Simulation summary

crystal	space group	system	functional	remark	result
monoclinic Rb2NaGaI4	P2/m, No. 10	-	r²SCAN+rVV10	-	energy above hull 74 meV/atom; cohesive energy 2.72 eV/atom; density 3.92 g/cm³; formation energy with spin-orbit coupling -1.253 eV/atom
trigonal Cr3SeI6Br	P3m1, No. 156	-	r²SCAN+U+rVV10	-	nearest neighbours (Cr–Se) 2.52 Å; nearest neighbours (Cr–Br) 2.67 Å; nearest neighbours (Cr–I) 2.73 Å
P63/mmc Co(10-10) on R-3m KYS2(10-11)	-	-	r²SCAN+rVV10 with HSE06 band edges	this method failed a lab check: a barrier's change between two metals on one substrate	electron barrier 0.95 eV; hole barrier 2.30 eV
MgHfPtZn	F-43m	at 15 GPa	PBEsol+SOC	-	lowest optical phonon at the zone centre (negative if imaginary) 125.2 cm⁻¹
tetragonal HgCdAt4	P-4m2, No. 115	-	r²SCAN+rVV10	-	energy above hull 13 meV/atom; density 7.37 g/cm³; formation energy with spin-orbit coupling -0.282 eV/atom
monoclinic CuHg2GaTe3S	Cm, No. 8	under biaxial strain of +2.4% in the (001) plane	DFT (PBEsol)	-	lowest optical phonon at the zone centre (negative if imaginary) 34.41 cm⁻¹
orthorhombic BaCa4Pd2	Ima2, No. 46	-	DFT (r2SCAN)	-	electrons per atom (filled shells, Ba 5p) 6.0; band centre from the Fermi level (filled shells, Ba 5p) -14.37 eV; electrons per atom (filled shells, Pd 4d) 9.7; band centre from the Fermi level (filled shells, Pd 4d) -2.97 eV
HfNbC2	R-3m	-	r²SCAN+DMFT at 600 K with a fixed double counting	-	magnetic ions' share of the states at the poorer edge of the gap by DMFT, taken as 0 if there is no gap or a wide band sets it 0.00 %
triclinic C23H34O3	P1, No. 1	-	r²SCAN+rVV10	-	bulk over shear modulus 3.23; longitudinal sound speed 3.91 km/s; transverse sound speed 1.83 km/s; mean sound speed 2.06 km/s; Debye temperature 309 K; minimum lattice thermal conductivity 1.1 W/(m K)
Na2Fe(SO4)F3	P21/m	-	r²SCAN+U	-	volume 12.3 Å³ per atom
hexagonal Pr3Co13B2	P6/mmm, No. 191	-	DFT (r2SCAN)	-	volume 13.4 Å³ per atom
SrGe2F6	C2/m	(001) surface, ending in Ge over F, from the bulk band edges	hybrid DFT (HSE06)	-	surface electron affinity 1.94 eV
amorphous Si64Sr29Al7 oxide	-	-	r²SCAN+rVV10	a learned potential made the glass	density 3.06 g/cm³
trigonal MgBe2N2	P-3m1, No. 164	-	DFT (r2SCAN)	-	mean Bader basin volume (Mg) 4.5 Å³; mean Bader basin volume (Be) 1.4 Å³; mean Bader basin volume (N) 15.3 Å³
tetragonal BeZnGe2As4	I-42m, No. 121	(101) surface, terminated by a half-occupied layer of Zn over As	DFT (r2SCAN)	-	tensile surface stress averaged over directions 1.5 N/m
trigonal sodium hexachloromolybdate(III) (Na3MoCl6)	P-31c, No. 163	neutral missing sodium atom (site 2 of 2), relative to the pure elements, supercell of 40 atoms	DFT (r2SCAN)	-	formation energy 3.59 eV
tetragonal Ca6Al2N	I4/mmm, No. 139	-	DFT (r2SCAN)	-	log moment slope with log volume 0.86; hydrostatic bulk modulus 35.2 GPa
monoclinic Sc2Pd2Si	C2/c, No. 15	-	DFT (r2SCAN)	-	plasma frequency 2.37 eV; rms Fermi velocity 2.84 ×10⁵ m/s; resistivity times mean free path 26.4 ×10⁻¹⁶ Ω m²; lowest plasma frequency 2.02 eV; highest plasma frequency 2.76 eV; resistivity times mean free path along best axis 20.7 ×10⁻¹⁶ Ω m²
MgNi2In	P4/mmm	-	DFT (r2SCAN)	-	interband ε2 (3 eV) 10; interband ε2 (5 eV) 7.2
orthorhombic ZnZrN2	Pmc21, No. 26	-	DFT (r2SCAN)	-	computed least direct gap 3.23 eV
gamma-CsPbI3	Pnma	on the r2SCAN+rVV10 structure	HISS	-	computed band gap 2.46 eV
tetragonal Sr2Mg3InSn4	P-4m2, No. 115	-	DFT (r2SCAN)	-	interband ε2 (0.5 eV) 15; interband ε2 (0.75 eV) 8.4; interband ε2 (1 eV) 9.2; interband ε2 (1.25 eV) 8.8; interband ε2 (1.5 eV) 12; interband ε2 (2 eV) 24
AuAs3	Pmm2	-	hybrid DFT (HSE06)	-	computed band gap 0.00 eV
monoclinic Ca7Mg3	C2/m, No. 12	-	DFT (r2SCAN)	-	colour CIELAB (L*) 88; colour CIELAB (a*) -2; colour CIELAB (b*) 10; colour CIELAB (C*) 10